With r²SCAN+SOC, we obtain for monoclinic Na3La3S3Te2Se (Cm) a unit-cell volume (Z = 2) of 696.3 Å³.
With DFT (r2SCAN), we obtain for cubic MnRuRhSn (F-43m) a unit cell volume of 242.4 Å³ and a number of formula units Z of 4.
Calculations on TiAl2 (Cmmm) with MEAM (force field) yield a conventional cell volume (Z = 4) of 197.8 Å³.
Calculations on ThSn2O4 (I4/mmm) with r²SCAN+rVV10 yield a volume of the unit cell (42 atoms) of 682.1 Å³.
With TPSS, we obtain for monoclinic K2Hf2O5 (C2/m) a unit cell volume of 334.8 Å³ and a number of formula units Z of 2.
Calculations on tetragonal Na2InScSe4 (I-4) with DFT (r2SCAN) yield a volume of the conventional unit cell of 485.5 Å³, a number of formula units Z of 2 and a volume per atom of 30.34 Å³.
With DFT (LDA), we obtain for Ni3Cl5Br (Cm) a unit cell volume of 338.2 Å³ and a number of formula units Z of 2.
Calculations on cubic TaGe (F-43m) with DFT-PBE yield a cell volume V (8 atoms) of 201.1 Å³.
With DFT (r2SCAN), we obtain for LaCuGe (P63/mmc) a cell volume V of 132.1 Å³ and a number of atoms in the cell of 6.
With DFT-PBEsol, we obtain for La2C2I (P3121) a unit cell volume of 343.1 Å³ and a number of formula units Z of 3.
Calculations on rhombohedral SrCaSSe (R3m) with hybrid DFT (HSE06) yield a unit cell volume (hexagonal axes) of 322.8 Å³ and a number of atoms in the cell of 12.
Calculations on hexagonal Y2Pd6Sb3 (P-62m) with DFT (r2SCAN) yield a volume of the conventional unit cell (Z = 1) of 226.3 Å³.
Calculations on CsCl-type CaO with DFT (r2SCAN) yield a volume of the unit cell (Z = 1) of 24.68 Å³.
With CHGNet 0.3.0 (machine-learned potential), we obtain for monoclinic Fe2Co3Pt4 (C2/m) a cell volume V (Z = 2) of 238.7 Å³.
With DFT (r2SCAN), we obtain for D022 TiAl3 (I4/mmm) a volume of the unit cell of 125.2 Å³, a number of formula units Z of 2 and a volume per atom of 15.65 Å³.
With MS2, we obtain for tetragonal TlGaTe2 (I4/mcm) a cell volume V of 476.5 Å³ and a number of formula units Z of 4.
With BKS (force field), we obtain for rutile-type SiO2 a volume of the unit cell (Z = 2) of 45.75 Å³.
With DFT (r2SCAN), we obtain for monoclinic La4Co2Sn5 (C2/m) a volume of the unit cell (22 atoms) of 572.7 Å³.
With DFT (r2SCAN), we obtain for monoclinic La5Ta2O12 (C2/m) a cell volume (Z = 2) of 594.3 Å³.
With DFT (r2SCAN), we obtain for rhombohedral TiVC2 (R-3m) a volume of the unit cell (hexagonal axes, 12 atoms) of 114.0 Å³.
Calculations on rhombohedral AlF3 with DFT (r2SCAN) yield a cell volume V (hexagonal axes, Z = 6) of 256.7 Å³.
Calculations on monoclinic Ni11Zn (C2/m) with DFT (r2SCAN) yield a cell volume (Z = 2) of 256.1 Å³.
With DFT (r2SCAN), we obtain for tetragonal Y3Mo2N6 (I4/mmm) a cell volume V of 287.8 Å³ and a number of formula units Z of 2.
With rev-vdW-DF2, we obtain for monoclinic NbWS4 (Cm) a unit cell volume (Z = 2) of 220.7 Å³ and a volume per atom of 18.39 Å³.